crystal	space group	case	theory	frequency ω at which the normalized cumulative κL reaches 50% [cm-1]	frequency ω at which the normalized cumulative κL reaches 90% [cm-1]
Sr2MnGaTe5	Cmc21	at 300 K	r²SCAN+rVV10	36	84